W3Mo4 (space group I4/mmm) was studied in r²SCAN, where its calculated band gap equals 0.00 eV.